Ge5F12 (P21/c) by r2SCAN+rVV10 → C$_{V}$,m at 50 K 102 J/(mol K), C$_{V}$,m at 100 K 202 J/(mol K), C$_{V}$,m at 200 K 313 J/(mol K), C$_{V}$,m at 298 K 362 J/(mol K), C$_{V}$,m at 600 K 406 J/(mol K), C$_{V}$,m at 1000 K 416 J/(mol K)
B1 P1 Si2 (#122) by r²SCAN → C$_{V}$,m at 50 K 4.0 J/(mol K), C$_{V}$,m at 100 K 20.0 J/(mol K), C$_{V}$,m at 200 K 51.2 J/(mol K), C$_{V}$,m at 298 K 69.6 J/(mol K), C$_{V}$,m at 600 K 90.0 J/(mol K), C$_{V}$,m at 1000 K 96.0 J/(mol K)
Al4 Cu1 In1 S8 (#160) by r²SCAN → C$_{V}$,m at 50 K 50 J/(mol K), C$_{V}$,m at 100 K 146 J/(mol K), C$_{V}$,m at 200 K 262 J/(mol K), C$_{V}$,m at 298 K 304 J/(mol K), C$_{V}$,m at 600 K 337 J/(mol K), C$_{V}$,m at 1000 K 344 J/(mol K)
B4 Fe1 O7 (#11) by r2SCAN+U → C$_{V}$,m at 50 K 7 J/(mol K), C$_{V}$,m at 100 K 35 J/(mol K), C$_{V}$,m at 200 K 97 J/(mol K), C$_{V}$,m at 298 K 151 J/(mol K), C$_{V}$,m at 600 K 240 J/(mol K), C$_{V}$,m at 1000 K 275 J/(mol K)
B2 Gd1 Ru2 (#70) by r²SCAN → C$_{V}$,m at 50 K 26.5 J/(mol K), C$_{V}$,m at 100 K 54.0 J/(mol K), C$_{V}$,m at 200 K 84.5 J/(mol K), C$_{V}$,m at 298 K 100.5 J/(mol K), C$_{V}$,m at 600 K 117.0 J/(mol K), C$_{V}$,m at 1000 K 122.0 J/(mol K)
Ba2 O7 V2 (#2) by r²SCAN → C$_{V}$,m at 50 K 56 J/(mol K), C$_{V}$,m at 100 K 113 J/(mol K), C$_{V}$,m at 200 K 175 J/(mol K), C$_{V}$,m at 298 K 209 J/(mol K), C$_{V}$,m at 600 K 251 J/(mol K), C$_{V}$,m at 1000 K 265 J/(mol K)
thallium jarosite (TlFe$_{3}$(SO$_{4}$)$_{2}$(OH)$_{6}$) by r2SCAN+U → C$_{V}$,m at 50 K 70 J/(mol K), C$_{V}$,m at 100 K 166 J/(mol K), C$_{V}$,m at 200 K 304 J/(mol K), C$_{V}$,m at 298 K 395 J/(mol K), C$_{V}$,m at 600 K 520 J/(mol K), C$_{V}$,m at 1000 K 575 J/(mol K)
B2 Ba1 Na1 O6 Sc1 (#148) by r²SCAN → C$_{V}$,m at 50 K 38 J/(mol K), C$_{V}$,m at 100 K 91 J/(mol K), C$_{V}$,m at 200 K 153 J/(mol K), C$_{V}$,m at 298 K 187 J/(mol K), C$_{V}$,m at 600 K 238 J/(mol K), C$_{V}$,m at 1000 K 258 J/(mol K)
B2 Co2 Dy1 (#139) by r²SCAN → C$_{V}$,m at 50 K 16.0 J/(mol K), C$_{V}$,m at 100 K 42.0 J/(mol K), C$_{V}$,m at 200 K 77.5 J/(mol K), C$_{V}$,m at 298 K 96.5 J/(mol K), C$_{V}$,m at 600 K 116.0 J/(mol K), C$_{V}$,m at 1000 K 121.5 J/(mol K)
Tl2SiSe3 (P-1) by r2SCAN+rVV10 → C$_{V}$,m at 50 K 82.2 J/(mol K), C$_{V}$,m at 100 K 111.0 J/(mol K), C$_{V}$,m at 200 K 132.6 J/(mol K), C$_{V}$,m at 298 K 140.4 J/(mol K), C$_{V}$,m at 600 K 147.0 J/(mol K), C$_{V}$,m at 1000 K 148.8 J/(mol K)
Ca1 Fe1 La1 Ni1 O6 (#7) by r2SCAN+U → C$_{V}$,m at 50 K 26 J/(mol K), C$_{V}$,m at 100 K 82 J/(mol K), C$_{V}$,m at 200 K 165 J/(mol K), C$_{V}$,m at 298 K 203 J/(mol K), C$_{V}$,m at 600 K 236 J/(mol K), C$_{V}$,m at 1000 K 244 J/(mol K)
Ag1 In1 S4 Si1 (#82) by r²SCAN → C$_{V}$,m at 50 K 51.8 J/(mol K), C$_{V}$,m at 100 K 91.0 J/(mol K), C$_{V}$,m at 200 K 135.1 J/(mol K), C$_{V}$,m at 298 K 153.3 J/(mol K), C$_{V}$,m at 600 K 168.7 J/(mol K), C$_{V}$,m at 1000 K 172.2 J/(mol K)
Mn1 S6 Ta2 (#12) by r2SCAN+rVV10 → C$_{V}$,m at 50 K 38.7 J/(mol K), C$_{V}$,m at 100 K 98.1 J/(mol K), C$_{V}$,m at 200 K 171.0 J/(mol K), C$_{V}$,m at 298 K 197.1 J/(mol K), C$_{V}$,m at 600 K 216.9 J/(mol K), C$_{V}$,m at 1000 K 221.4 J/(mol K)
Cu1 La2 O1 P2 (#12) by r²SCAN → C$_{V}$,m at 50 K 36.0 J/(mol K), C$_{V}$,m at 100 K 82.2 J/(mol K), C$_{V}$,m at 200 K 122.4 J/(mol K), C$_{V}$,m at 298 K 135.6 J/(mol K), C$_{V}$,m at 600 K 145.8 J/(mol K), C$_{V}$,m at 1000 K 148.2 J/(mol K)
NiGaF6 (R-3) by r2SCAN+U → C$_{V}$,m at 50 K 20.8 J/(mol K), C$_{V}$,m at 100 K 69.6 J/(mol K), C$_{V}$,m at 200 K 133.6 J/(mol K), C$_{V}$,m at 298 K 163.2 J/(mol K), C$_{V}$,m at 600 K 188.8 J/(mol K), C$_{V}$,m at 1000 K 195.2 J/(mol K)
B4 Dy1 Mo1 (#55) by r²SCAN → C$_{V}$,m at 50 K 10.2 J/(mol K), C$_{V}$,m at 100 K 31.8 J/(mol K), C$_{V}$,m at 200 K 69.6 J/(mol K), C$_{V}$,m at 298 K 97.8 J/(mol K), C$_{V}$,m at 600 K 132.0 J/(mol K), C$_{V}$,m at 1000 K 142.8 J/(mol K)